Calculated properties

Task: estimate the CHGNet 0.3.0 (machine-learned potential) result for Sn5SSeTe3 (I4mm).
Answer: volume of the conventional unit cell 618.9 Å³ and number of atoms in the cell 20

Q: What does MACE-MPA-0 (machine-learned potential) give for cesium potassium uranium bromide (CsKUBr6) (F-43m)?
A: The volume of the conventional unit cell is 1461 Å³ and the number of formula units Z is 4.

Q: What does DFT (r2SCAN) give for cesium zinc niobium sulfide (Cs2Zn3Nb2S9) (P1)?
A: The volume of the conventional unit cell is 468.3 Å³, the number of formula units Z is 1 and the volume per atom is 29.27 Å³.

Q: What does PET-MAD-S 1.6 (machine-learned potential) give for Ca3MgF8 (Pm-3m)?
A: The cell volume is 150.9 Å³ and the number of atoms in the cell is 12.

Q: What does N12 give for intermetallic Ta10NiIr (P-1)?
A: The cell volume V is 201.2 Å³, the number of atoms in the cell is 12 and the volume per atom is 16.76 Å³.

Q: What does DFT (r2SCAN) give for tungsten silicide (W2Si) (I4/mcm)?
A: The unit cell volume (12 atoms) is 172.9 Å³.

Task: estimate the DFT (r2SCAN) result for vanadium cobalt nickel silicide (V2CoNi2Si4) (I4mm).
Answer: conventional cell volume (Z = 2) 237.8 Å³

Task: estimate the r2SCAN+U result for Ag2Co2In(PO4)3 (C2/c).
Answer: volume of the unit cell 916.0 Å³, number of formula units Z 4 and volume per atom 11.45 Å³

Q: What does DFT (PBE) give for Sn2SiGe3 (Cm)?
A: The cell volume is 324.5 Å³ and the number of formula units Z is 2.

Q: What does DFT (PBEsol) give for Cs2Zn3Zr2S8 (P-1)?
A: The conventional cell volume is 393.8 Å³, the number of formula units Z is 1 and the volume per atom is 26.25 Å³.

Task: estimate the hybrid DFT (HSE06) result for tin nickel fluoride (Sn2NiF6) (P-3).
Answer: cell volume V 143.9 Å³ and number of formula units Z 1

Task: estimate the PET-OMat-S (machine-learned potential) result for Hf3VC4 (Pmmm).
Answer: volume of the unit cell 93.57 Å³ and number of atoms in the cell 8